Computed values

At the DFT (r2SCAN) level, YbTaH7 in P21/m, no. 11 shows an ε1 at 633 nm of 7.0 and an Im(ε) at 633 nm of 1.4.